Calculated properties

Formula  Symmetry  Functional  Result
Nb1 Ni4 P2  No. 136  r²SCAN  C11 337 GPa; C12 160 GPa; C13 186 GPa; C33 338 GPa; C44 111 GPa; C66 90.9 GPa
Ba1 Pt2 Sn4 Sr1  No. 38  r²SCAN  C44 13.7 GPa; C55 16.3 GPa; C66 51.0 GPa
Pt9CuAl2  P4/mmm  r²SCAN  C11 324 GPa; C12 209 GPa; C13 205 GPa; C33 329 GPa; C44 109 GPa; C66 110 GPa
C12H8Ag3N3O7  No. 2  r2SCAN+rVV10  C24 2.2 GPa; C25 -3.2 GPa; C26 -1.3 GPa; C34 -6.8 GPa; C35 -17.9 GPa; C36 -2.5 GPa